When Ag<sub>3</sub>Ru<sub>4</sub>Te<sub>8</sub>SeCl (space group Pmn2<sub>1</sub>) is calculated with r2SCAN, the volume is 23 Å³ per atom.
When CdHg<sub>5</sub>S<sub>2</sub>Se<sub>4</sub> (space group P1) is calculated with PET-OMAD-S (machine-learned potential), the shear modulus (Hill average) is 13.91 GPa, the Young's modulus (Hill average) is 38.34 GPa, the highest zone-centre vibration of the computed cell is 261.2 cm⁻¹, the energy of mixing from Cd3SSe2 and Hg3SSe2 in the Cc structure is 0.351 meV/atom, the Poisson's ratio (Hill average) is 0.378 and the longitudinal speed of sound in a polycrystal is 3.068 km/s.
When Y<sub>2</sub>Hf<sub>2</sub>N<sub>3</sub>(001) (space group C2/m) is calculated with r2SCAN, the work function is 3.8 eV.
We ran r2SCAN on Na<sub>2</sub>CO<sub>3</sub> (space group C2/m) and found that its electrons per atom (filled shells, C 2p) is 1.4, its band centre from the valence band top (filled shells, C 2p) is -6.08 eV, its electrons per atom (filled shells, O 2p) is 4.9 and its band centre from the valence band top (filled shells, O 2p) is -3.15 eV.